First-principles data

trigonal BaBi2O6 (P-31m) / r2SCAN / shear modulus: 32 GPa / modulus of elasticity: 84 GPa
tetragonal SrIr2Sn2 (P4/nmm) / r2SCAN+rVV10 / shear modulus: 36 GPa / modulus of elasticity: 99 GPa